Simulation summary

When Pt2GeSi (Pmn21) is calculated with PET-OMat-S (machine-learned potential), the unit cell volume is 128.5 Å³ and the number of formula units Z is 2.
When GeSiO4 (I-4) is calculated with DFT (LDA), the unit cell volume is 177.5 Å³ and the number of formula units Z is 2.